Calculated properties

Within GGA-PBEsol, Y6ZnTe2 (P-62m) is found to have a density of states within about 0.4 eV of the Fermi level of 1.221 states/eV per atom.

Within r²SCAN, Be2Mn2Al3Rh5Se16 (P2/m) is found to have an energy above competing phases of 77 meV/atom, a cohesive energy of 4.00 eV/atom and a states at Fermi level of 0.12 per eV per atom.

tysonite-type bismuth fluoride was studied in r²SCAN, where its energy above hull equals 11 meV/atom, its cohesive energy equals 3.83 eV/atom, its density equals 8.60 g/cm³ and its formation energy with spin-orbit coupling equals -2.443 eV/atom. Experiment gives BiF3 (cubic, Fm-3m) a density of 8.3 g/cm³ (298 K). Experiment gives BiF3 (phase not stated) a cohesive energy of 3.47 eV per atom (heats of formation) and a formation enthalpy of -887 kJ/mol (298 K).

Within PET-OMat-S (machine-learned potential), Cd$_{2}$HgZnTe$_{4}$ (Pm) is found to have a formation energy of -0.4 eV/atom.

Within HSE, BaZnGe (P6$_{3}$/mmc) is found to have a lowest optical phonon at the zone centre (negative if imaginary) of 65.27 cm⁻¹.

Interstitial O in Cd4OS3 (Pmn21) was studied in r2SCAN with HSE06 band edges, where its unpaired electrons (charge +1) equals 1 and its unpaired electrons (charge 0) equals 0.00.

BiAlTeO$_{6}$ (P312) was studied in r2SCAN shifted to the HSE06 gap + spin-orbit coupling, where its onset of direct absorption at 1 per μm equals 3.39 eV, its calculated onset above band gap equals 0.12 eV, its onset of direct absorption at 10 per μm equals 3.95 eV, its direct absorption at 589 nm equals 0.00 per μm and its efficiency of an ideal solar cell 0.5 μm thick by direct absorption equals 1.7 %.

Within r²SCAN, Sr3Ag8Zn3 (C2/m) is found to have a formation energy of -0.2 eV/atom.

BiCu3Se4 (I-42m) was studied in r²SCAN, where its volume equals 23 Å³/atom.

CaMgAgZn$_{2}$ (Imm2) was studied in r²SCAN, where its electrons per atom (filled shells, Ag 4d) equals 9.9, its band centre from the Fermi level (filled shells, Ag 4d) equals -5.29 eV, its electrons per atom (filled shells, Zn 3d) equals 10 and its band centre from the Fermi level (filled shells, Zn 3d) equals -7.46 eV.

wurtzite magnesium selenide (P6$_{3}$mc) was studied in AM05, where its calculated widest gap near the Fermi level equals 2.633 eV and its calculated gap between filled and empty levels equals 2.633 eV. In the lab, MgSe (zinc blende, F-43m) shows a band gap of 4.05 eV (300 K).

Within PBEsol, with the gap widened to HSE06's, Y2Te3 (Immm) is found to have an electronic permittivity with the gap widened to HSE06's of 9.4 and a static permittivity with the gap widened to HSE06's of 19.6.

Within r²SCAN, YPt$_{3}$P (I4mm) is found to have a shear modulus of 66.2 GPa, a Young's modulus of 177 GPa, a Poisson ratio of 0.34, a density of 13.5 g/cm³, a hydrostatic bulk modulus of 184 GPa and a universal anisotropy index of 0.35.

Within OFR2, Al3In4N4P3 (Imm2) is found to have a calculated band gap of 0.0 eV.

Within r²SCAN, Mn5Ni8Sn3 (R-3m) is found to have a shear modulus of 40 GPa and a Young's modulus of 109 GPa.

Within HSE, AgW(PO$_{4}$)$_{2}$ (C2/m) is found to have a sizes of the largest moments within atomic spheres (W) of 0.45 μB.